Simulation summary

crystal, space group, method, result
RbNbWO₆, P2₁2₁2₁, r²SCAN, unit-cell volume 689.8 Å³; number of formula units Z 4; volume per atom 19.16 Å³
RbNH2SO3, Pbca, r²SCAN, cell volume (64 atoms) 837.1 Å³